DFT results

r²SCAN predicts that rubidium trimolybdate (Rb$_{2}$Mo$_{3}$O$_{10}$) (Pnma) has a unit cell volume of 951.6 Å³, a number of atoms in the cell of 60 and a volume per atom of 15.86 Å³.
OFR2 predicts that Cu3Au-type Pt$_{3}$Hf has a unit cell volume (4 atoms) of 63.33 Å³.
r2SCAN+D3(BJ) gives Al4P2AsSb (P3m1) a cell volume V of 183.1 Å³ and a number of formula units Z of 1.
r²SCAN predicts that TiAl (Cmmm) has a unit cell volume of 64.24 Å³, a number of formula units Z of 2 and a volume per atom of 16.06 Å³.
r2SCAN+D3(BJ)-ATM gives Hf$_{2}$HgZnLa$_{2}$As$_{6}$ (Pm) a unit cell volume (12 atoms) of 277.1 Å³ and a volume per atom of 23.09 Å³.
r²SCAN predicts that Hf2VAl3 (R-3m) has a conventional cell volume (hexagonal axes) of 312.1 Å³, a number of atoms in the cell of 18 and a volume per atom of 17.34 Å³.
DFT-LDA gives GaAl2P3 (Immm) a unit cell volume (Z = 2) of 191.0 Å³.
SOGGA predicts that CdCu$_{2}$GeS$_{2}$Te$_{2}$ (Fmm2) has a conventional cell volume (32 atoms) of 738.7 Å³.